First-principles data

BaRu3Sn6 (space group Cmcm); r2SCAN; Ba 5d PDOS at EF (states/eV/Ba atom): 0.25; Ru 4d PDOS at EF (states/eV/Ru atom): 0.78; Sn 5s PDOS at EF (states/eV/Sn atom): 0.025; Sn 5p PDOS at EF (states/eV/Sn atom): 0.20
Fe3Pt13 (space group Amm2); r2SCAN; Fe 3d PDOS at EF (states/eV/Fe atom): 0.55; Pt 5d PDOS at EF (states/eV/Pt atom): 0.72
AuNb₄Te₈ (space group R3̄m, No. 166); r2SCAN+rVV10; Au 5d PDOS at EF (states/eV/Au atom): 0.12; Nb 4d PDOS at EF (states/eV/Nb atom): 1.24; Te 5s PDOS at EF (states/eV/Te atom): 0.012; Te 5p PDOS at EF (states/eV/Te atom): 0.26
HfZr₅C₅ (space group C2/m, No. 12); r2SCAN; Hf 5d PDOS at EF (states/eV/Hf atom): 0.15; Zr 4d PDOS at EF (states/eV/Zr atom): 0.49; C 2p PDOS at EF (states/eV/C atom): 0.16
SrScPd (space group P4/nmm, No. 129); r2SCAN; Sr 4d PDOS at EF (states/eV/Sr atom): 0.69; Sc 3d PDOS at EF (states/eV/Sc atom): 1.22; Pd 4d PDOS at EF (states/eV/Pd atom): 0.14
Ti3SiC (space group Pnma); r2SCAN; Ti 3d PDOS at EF (states/eV/Ti atom): 0.78; Si 3p PDOS at EF (states/eV/Si atom): 0.12; C 2p PDOS at EF (states/eV/C atom): 0.073
NiSn₂ (space group Fm3̄m, No. 225); r2SCAN; Ni 3d PDOS at EF (states/eV/Ni atom): 0.42; Sn 5s PDOS at EF (states/eV/Sn atom): 0.10; Sn 5p PDOS at EF (states/eV/Sn atom): 0.21
ZrRh₄Sn₆ (space group I4̄2m, No. 121); r2SCAN; Zr 4d PDOS at EF (states/eV/Zr atom): 0.88; Rh 4d PDOS at EF (states/eV/Rh atom): 0.44; Sn 5s PDOS at EF (states/eV/Sn atom): 0.032; Sn 5p PDOS at EF (states/eV/Sn atom): 0.24
Sr₂Pt₄CuAl₃ (space group P4̄m2, No. 115); r2SCAN; Sr 4d PDOS at EF (states/eV/Sr atom): 0.33; Pt 5d PDOS at EF (states/eV/Pt atom): 0.26; Cu 3d PDOS at EF (states/eV/Cu atom): 0.12; Al 3p PDOS at EF (states/eV/Al atom): 0.45
Co₄AlS₈ (space group F4̄3m, No. 216); r2SCAN; Co 3d PDOS at EF (states/eV/Co atom): 1.09; Al 3p PDOS at EF (states/eV/Al atom): 0.015; S 3p PDOS at EF (states/eV/S atom): 0.57
VMnCoGa (space group P-43m); r2SCAN; V 3d PDOS at EF (states/eV/V atom): 0.74; Mn 3d PDOS at EF (states/eV/Mn atom): 0.66; Co 3d PDOS at EF (states/eV/Co atom): 0.45; Ga 4s PDOS at EF (states/eV/Ga atom): 0.007; Ga 4p PDOS at EF (states/eV/Ga atom): 0.10
La₃Pt₂Ga₃ (space group Cmcm, No. 63); r2SCAN; La 5d PDOS at EF (states/eV/La atom): 0.71; La 4f PDOS at EF (states/eV/La atom): 0.10; Pt 5d PDOS at EF (states/eV/Pt atom): 0.23; Ga 4s PDOS at EF (states/eV/Ga atom): 0.027; Ga 4p PDOS at EF (states/eV/Ga atom): 0.65
NiGe₂ (space group C2/m, No. 12); r2SCAN; Ni 3d PDOS at EF (states/eV/Ni atom): 0.37; Ge 4s PDOS at EF (states/eV/Ge atom): 0.078; Ge 4p PDOS at EF (states/eV/Ge atom): 0.18
MnNi₅ (space group Cm, No. 8); r2SCAN; Mn 3d PDOS at EF (states/eV/Mn atom): 0.22; Ni 3d PDOS at EF (states/eV/Ni atom): 0.98
TaAuZn₂ (space group P4/mmm, No. 123); r2SCAN; Ta 5d PDOS at EF (states/eV/Ta atom): 0.55; Au 5d PDOS at EF (states/eV/Au atom): 0.059; Zn 3d PDOS at EF (states/eV/Zn atom): 0.010
Ca3ZnIn3Ge2 (space group P-62m); r2SCAN; Ca 3d PDOS at EF (states/eV/Ca atom): 0.25; Zn 3d PDOS at EF (states/eV/Zn atom): 0.017; In 5s PDOS at EF (states/eV/In atom): 0.10; In 5p PDOS at EF (states/eV/In atom): 0.31; Ge 4s PDOS at EF (states/eV/Ge atom): 0.057; Ge 4p PDOS at EF (states/eV/Ge atom): 0.27